{"formula": "Mg7HfSn7GeF48", "sg": "P1, no. 1", "xc": "r²SCAN", "density ρ [g/cm³]": 4.08, "decomposition energy ΔE_d (compound minus competing phases) [meV per atom]": 23, "atomisation energy per atom [eV atom⁻¹]": 4.54}
{"formula": "TaGaSi", "sg": "Fdd2, no. 43", "xc": "r²SCAN", "density ρ [g/cm³]": 10.07, "decomposition energy ΔE_d (compound minus competing phases) [meV per atom]": 76, "atomisation energy per atom [eV atom⁻¹]": 5.46, "total DOS at the Fermi energy [per eV per atom]": 0.27}
{"formula": "HfZn", "sg": "Pm-3m, no. 221", "xc": "r2SCAN+rVV10", "density ρ [g/cm³]": 11.62, "decomposition energy ΔE_d (compound minus competing phases) [meV per atom]": 10, "atomisation energy per atom [eV atom⁻¹]": 4.43, "total DOS at the Fermi energy [per eV per atom]": 0.22}
{"formula": "Hf2Nb9Tc", "sg": "P4/mmm, no. 123", "xc": "r²SCAN", "density ρ [g/cm³]": 9.80, "decomposition energy ΔE_d (compound minus competing phases) [meV per atom]": 21, "atomisation energy per atom [eV atom⁻¹]": 6.48, "total DOS at the Fermi energy [per eV per atom]": 1.24}
{"formula": "Nb2GaC MAX phase", "sg": "P63/mmc, no. 194", "xc": "r²SCAN", "density ρ [g/cm³]": 7.68, "decomposition energy ΔE_d (compound minus competing phases) [meV per atom]": -16, "atomisation energy per atom [eV atom⁻¹]": 6.42, "total DOS at the Fermi energy [per eV per atom]": 0.43, "measured": "density 7.73 g/cm³"}
{"formula": "Mo2ZrVSe8", "sg": "Pmm2, no. 25", "xc": "r2SCAN+D3(BJ)", "density ρ [g/cm³]": 6.234, "mean nearest-neighbour distance [angstrom]": 2.540, "lattice parameter a [angstrom]": 3.388, "b-axis lattice constant [angstrom]": 12.79, "lattice parameter c [angstrom]": 5.934, "mean distance between the zirconium site and the 6 closest atoms [angstrom]": 2.650}
{"formula": "Ti2Co3Pt3", "sg": "Pmmm, no. 47", "xc": "r²SCAN", "density ρ [g/cm³]": 13.28, "decomposition energy ΔE_d (compound minus competing phases) [meV per atom]": 6, "atomisation energy per atom [eV atom⁻¹]": 5.70, "total DOS at the Fermi energy [per eV per atom]": 0.30}
{"formula": "Al3PAsSb", "sg": "C222", "xc": "r²SCAN", "density ρ [g/cm³]": 3.549, "mean nearest-neighbour distance [angstrom]": 2.466, "lattice parameter a [angstrom]": 5.776, "b-axis lattice constant [angstrom]": 17.31, "lattice parameter c [angstrom]": 5.776, "mean distance between the aluminum site and the 4 closest atoms [angstrom]": 2.503}